α-cristobalite SiO₂ (P4₁2₁2) by r2SCAN => cell volume 172.1 Å³, number of formula units Z 4
Ag3Te2 (P-421m) by r2SCAN+rVV10 => cell volume (Z = 2) 254.6 Å³
TiReS4 (P-6m2) by rev-vdW-DF2 => cell volume 109.6 Å³, number of atoms in the cell 6
Er1 Sn1 Zr2 (Cmcm) by r2SCAN => cell volume 404.6 Å³, number of atoms in the cell 16